DFT results

When La3Rb4ScSe8 (space group R-3m) is calculated with r2SCAN+rVV10 shifted to the HSE06 gap, the computed offset of the absorption onset above the band gap is 0.35 eV, the photon energy hν at the 10 per micron onset of direct absorption is 3.25 eV, the direct absorption coefficient at 589 nm is 0.00 per μm and the η_max of an ideal 0.5 μm thick solar cell (direct transitions only) is 4.6 %.

When CuMnTaO6 (space group P42nm) is calculated with r2SCAN+U shifted to the HSE06 gap, the computed offset of the absorption onset above the band gap is 0.29 eV, the photon energy hν at the 10 per micron onset of direct absorption is 2.30 eV, the direct absorption coefficient at 589 nm is 0.53 per μm and the η_max of an ideal 0.5 μm thick solar cell (direct transitions only) is 17.9 %.

When Cu2ZnSnS4 (space group Pmn21) is calculated with r2SCAN shifted to the HSE06 gap, the computed offset of the absorption onset above the band gap is 0.07 eV, the photon energy hν at the 10 per micron onset of direct absorption is 2.32 eV, the direct absorption coefficient at 589 nm is 8.0 per μm and the η_max of an ideal 0.5 μm thick solar cell (direct transitions only) is 31.2 %.

We ran r2SCAN+rVV10 shifted to the HSE06 gap on HInKSb (space group R3m) and found that its computed offset of the absorption onset above the band gap is 0.03 eV, its photon energy hν at the 10 per micron onset of direct absorption is 1.98 eV, its direct absorption coefficient at 589 nm is 11 per μm and its η_max of an ideal 0.5 μm thick solar cell (direct transitions only) is 30.3 %.

When InPSe5Ti (space group C2/m) is calculated with r2SCAN+rVV10 shifted to the HSE06 gap, the computed offset of the absorption onset above the band gap is 0.43 eV, the photon energy hν at the 10 per micron onset of direct absorption is 1.69 eV, the direct absorption coefficient at 589 nm is 15 per μm and the η_max of an ideal 0.5 μm thick solar cell (direct transitions only) is 17.1 %.

We ran r2SCAN shifted to the HSE06 gap on Cu2O5SrY (space group P4/mmm) and found that its computed offset of the absorption onset above the band gap is 0.61 eV, its photon energy hν at the 10 per micron onset of direct absorption is 1.99 eV, its direct absorption coefficient at 589 nm is 36 per μm and its η_max of an ideal 0.5 μm thick solar cell (direct transitions only) is 16.5 %.

When CaEuF8Li2 (space group I-4) is calculated with r2SCAN shifted to the HSE06 gap, the computed offset of the absorption onset above the band gap is 0.14 eV, the photon energy hν at the 10 per micron onset of direct absorption is 0.59 eV, the direct absorption coefficient at 589 nm is 5.5 per μm and the η_max of an ideal 0.5 μm thick solar cell (direct transitions only) is 8.8 %.

We ran r2SCAN shifted to the HSE06 gap on CeN2TeTh (space group I4mm) and found that its computed offset of the absorption onset above the band gap is 0.10 eV, its photon energy hν at the 10 per micron onset of direct absorption is 1.95 eV, its direct absorption coefficient at 589 nm is 16 per μm and its η_max of an ideal 0.5 μm thick solar cell (direct transitions only) is 27.1 %.